Computed values

Formula, Space group, Functional, Formation energy [eV per atom], measured
Rb2Pt(IO3)6, R-3, r2SCAN, -0.6, -
ZrGaGe2, I4/mmm, r2SCAN, -0.3, -
HfTi2SnS8, P3m1, r²SCAN+rVV10, -1.4, -
LiSrLaS3, Pnma, r2SCAN, -2.3, -
magnesium sesquicarbide, C2/m, r2SCAN, 0.0, Mg2C3 (Pnnm): formation enthalpy = 79.5 kJ/mol (298 K)
RbScI4, C2/c, r²SCAN+rVV10, -1.5, -
RbBa2Bi2O7, I4/mmm, r2SCAN, -1.9, -
LaBiSbO6, P21/c, r²SCAN+rVV10, -2.2, -